Computed values

We ran r2SCAN+rVV10 on Sr2AgAuAs2 (space group P-6m2) and found that its E_hull is 1 meV/atom, its atomisation energy per atom is 3.82 eV/atom, its density of states at the Fermi energy is 0.019 per eV per atom, its γ_bare is 0.24 mJ/(mol K²), its density ρ is 7.15 g/cm3 and its formation energy with SOC is -0.989 eV/atom.